Computed values

Within RPBE, the (011) surface of La3Mn4Sn4 (space group Immm) (remark: on (011), next to La, Mn and Sn) is found to have a final-state energy E_FS for N2 dissociation (adjacent fragments, RPBE) of 0.55 eV.